| Formula | Space group | System | Functional | Result |
|---|---|---|---|---|
| ordered Sn₀.₂₅Ge₀.₇₅O₂ | C2/m | uniaxial [100] strain of +1% | GW (G0W0@PBE) | calculated bandgap 3.1 eV |
| Li6CdI8 | Fm-3m | - | r2SCAN+rVV10 | splitting of the top two valence bands 0.00 eV |